We ran r2SCAN with HSE06 band edges on Sn on Nb's site in B-Nb2O5 [C2/c] and found that its zero-phonon energy for electron capture at a centre of charge 0 is 3.06 eV, its lattice relaxation energy for electron capture by the 0 charge state is 1.29 eV, its mean phonon energy ħω for electron capture at q = 0 is 50 meV, its Huang–Rhys factor (lower bound) for electron capture in the 0 charge state is 25.5, its classical electron capture barrier ΔEb (initial charge 0) is 0.62 eV and its luminescence band maximum for radiative capture of an electron by the defect with charge 0 is 1.78 eV.
When interstitial H in CaTe2O5 [P21/c] is calculated with r2SCAN with HSE06 band edges, the ZPL for capture of a valence-band hole (initial charge state -1) is 2.90 eV, the lattice reorganization energy λ (h⁺ capture, initial q = -1) is 1.87 eV, the luminescence band maximum for radiative capture of a hole by the defect with charge -1 is 1.03 eV and the PL FWHM (300 K, hole capture, initial charge -1) is 0.78 eV.
We ran r2SCAN with HSE06 band edges on a W-on-In antisite in In6WO12 [R-3, #148] (remark: further charges may be stable) and found that its ZPL for capture of a valence-band hole (initial charge state +2) is 2.88 eV, its lattice reorganization energy λ (h⁺ capture, initial q = +2) is 0.92 eV, its mean phonon energy Eph for capture of a hole by the +2 charge state is 65 meV, its luminescence band maximum for radiative capture of a hole by the defect with charge +2 is 1.96 eV and its PL FWHM (300 K, hole capture, initial charge +2) is 0.62 eV.
We ran r2SCAN+rVV10 with HSE06 band edges on Ca vacancy in Ba2CaTe3 [P-3m1] and found that its zero-phonon energy for electron capture at a centre of charge +2 is 1.31 eV, its lattice relaxation energy for electron capture by the +2 charge state is 0.68 eV, its mean phonon energy ħω for electron capture at q = +2 is 10 meV, its Huang–Rhys factor (lower bound) for electron capture in the +2 charge state is 65.9, its classical electron capture barrier ΔEb (initial charge +2) is 0.14 eV and its luminescence band maximum for radiative capture of an electron by the defect with charge +2 is 0.63 eV.
We ran r2SCAN with HSE06 band edges on S on Ga's site in defect chalcopyrite ZnGa2S4 [I-4] (site 2c at 0 0.5 0.25) (remark: further charges may be stable) and found that its zero-phonon energy for electron capture at a centre of charge 0 is 1.72 eV, its lattice relaxation energy for electron capture by the 0 charge state is 0.43 eV, its mean phonon energy ħω for electron capture at q = 0 is 34 meV, its Huang–Rhys factor (lower bound) for electron capture in the 0 charge state is 12.3, its classical electron capture barrier ΔEb (initial charge 0) is 0.99 eV and its luminescence band maximum for radiative capture of an electron by the defect with charge 0 is 1.30 eV.
When interstitial Si in pseudowollastonite-type strontium metasilicate is calculated with r2SCAN with HSE06 band edges (remark: further charges may be stable), the ZPL for capture of a valence-band hole (initial charge state +1) is 4.44 eV, the lattice reorganization energy λ (h⁺ capture, initial q = +1) is 2.11 eV, the mean phonon energy Eph for capture of a hole by the +1 charge state is 49 meV, the classical hole capture barrier (q = +1) is 0.65 eV, the luminescence band maximum for radiative capture of a hole by the defect with charge +1 is 2.33 eV and the PL FWHM (300 K, hole capture, initial charge +1) is 0.88 eV.
We ran r2SCAN with HSE06 band edges on a vacant Zn site in RbZn2(BO3)Cl2 [R32, #155] and found that its zero-phonon energy for electron capture at a centre of charge -1 is 2.85 eV, its lattice relaxation energy for electron capture by the -1 charge state is 1.81 eV, its mean phonon energy ħω for electron capture at q = -1 is 51 meV, its classical electron capture barrier ΔEb (initial charge -1) is 0.15 eV, its luminescence band maximum for radiative capture of an electron by the defect with charge -1 is 1.04 eV and its emission linewidth at 300 K for electron capture by the -1 charge state is 0.82 eV.
When a vacant Be site in K2Na4Be2O5 [P42/mnm, #136] is calculated with r2SCAN with HSE06 band edges, the zero-phonon energy for electron capture at a centre of charge -1 is 1.13 eV, the lattice relaxation energy for electron capture by the -1 charge state is 0.93 eV, the mean phonon energy ħω for electron capture at q = -1 is 45 meV, the Huang–Rhys factor (lower bound) for electron capture in the -1 charge state is 20.6 and the classical electron capture barrier ΔEb (initial charge -1) is 0.01 eV.
We ran r2SCAN with HSE06 band edges on Mn incorporated on the Si sublattice in silicon oxide phosphate (Si5O(PO4)6) [R-3, #148] (site 6c at 0 0 0.43) (remark: further charges may be stable) and found that its ZPL for capture of a valence-band hole (initial charge state -2) is 4.55 eV, its lattice reorganization energy λ (h⁺ capture, initial q = -2) is 1.38 eV, its mean phonon energy Eph for capture of a hole by the -2 charge state is 91 meV, its lower limit of the Huang-Rhys parameter for hole capture at q = -2 is 15.1, its classical hole capture barrier (q = -2) is 1.83 eV and its luminescence band maximum for radiative capture of a hole by the defect with charge -2 is 3.17 eV.
When Sb incorporated on the Sn sublattice in MgSnAsP [I212121, #24] is calculated with r2SCAN+rVV10 with HSE06 band edges, the ZPL for capture of a valence-band hole (initial charge state 0) is 1.32 eV, the lattice reorganization energy λ (h⁺ capture, initial q = 0) is 0.22 eV, the mean phonon energy Eph for capture of a hole by the 0 charge state is 29 meV, the lower limit of the Huang-Rhys parameter for hole capture at q = 0 is 7.5, the classical hole capture barrier (q = 0) is 1.40 eV and the luminescence band maximum for radiative capture of a hole by the defect with charge 0 is 1.11 eV.
We ran r2SCAN with HSE06 band edges on Si incorporated on the B sublattice in CsTaB2O6 [Pmn21, #31] and found that its ZPL for capture of a valence-band hole (initial charge state 0) is 3.20 eV, its lattice reorganization energy λ (h⁺ capture, initial q = 0) is 1.87 eV, its mean phonon energy Eph for capture of a hole by the 0 charge state is 62 meV, its lower limit of the Huang-Rhys parameter for hole capture at q = 0 is 30.0, its classical hole capture barrier (q = 0) is 0.24 eV and its luminescence band maximum for radiative capture of a hole by the defect with charge 0 is 1.33 eV.
When V on Cd's site in Hg3CdS4 [Pmn21] is calculated with r2SCAN+rVV10 with HSE06 band edges (remark: further charges may be stable), the zero-phonon energy for electron capture at a centre of charge +2 is 0.56 eV, the lattice relaxation energy for electron capture by the +2 charge state is 0.29 eV, the mean phonon energy ħω for electron capture at q = +2 is 34 meV, the Huang–Rhys factor (lower bound) for electron capture in the +2 charge state is 8.4 and the classical electron capture barrier ΔEb (initial charge +2) is 0.06 eV.
When interstitial P in Sr3Ga2P4 [C2/c, #15] is calculated with r2SCAN with HSE06 band edges, the zero-phonon energy for electron capture at a centre of charge 0 is 1.03 eV, the lattice relaxation energy for electron capture by the 0 charge state is 0.43 eV, the mean phonon energy ħω for electron capture at q = 0 is 31 meV, the classical electron capture barrier ΔEb (initial charge 0) is 0.21 eV, the luminescence band maximum for radiative capture of an electron by the defect with charge 0 is 0.60 eV and the emission linewidth at 300 K for electron capture by the 0 charge state is 0.37 eV.
We ran r2SCAN with HSE06 band edges on an O-on-F antisite in lead fluoride sulfate (Pb2(SO4)F2) [C2/c, #15] and found that its zero-phonon energy for electron capture at a centre of charge 0 is 4.10 eV, its lattice relaxation energy for electron capture by the 0 charge state is 1.20 eV, its mean phonon energy ħω for electron capture at q = 0 is 51 meV, its Huang–Rhys factor (lower bound) for electron capture in the 0 charge state is 23.4, its classical electron capture barrier ΔEb (initial charge 0) is 1.75 eV and its luminescence band maximum for radiative capture of an electron by the defect with charge 0 is 2.90 eV.
We ran r2SCAN with HSE06 band edges on a H interstitial defect in alpha-boron [R-3m, #166] and found that its ZPL for capture of a valence-band hole (initial charge state -1) is 1.09 eV, its lattice reorganization energy λ (h⁺ capture, initial q = -1) is 0.43 eV, its mean phonon energy Eph for capture of a hole by the -1 charge state is 118 meV, its lower limit of the Huang-Rhys parameter for hole capture at q = -1 is 3.6, its classical hole capture barrier (q = -1) is 0.25 eV and its luminescence band maximum for radiative capture of a hole by the defect with charge -1 is 0.66 eV.
When N incorporated on the O sublattice in M'-yttrium tantalate (site 4g at 0.27 0.44 0.99) is calculated with r2SCAN with HSE06 band edges (remark: further charges may be stable), the zero-phonon energy for electron capture at a centre of charge 0 is 3.74 eV, the lattice relaxation energy for electron capture by the 0 charge state is 1.20 eV, the mean phonon energy ħω for electron capture at q = 0 is 59 meV, the Huang–Rhys factor (lower bound) for electron capture in the 0 charge state is 20.5, the classical electron capture barrier ΔEb (initial charge 0) is 1.34 eV and the luminescence band maximum for radiative capture of an electron by the defect with charge 0 is 2.54 eV.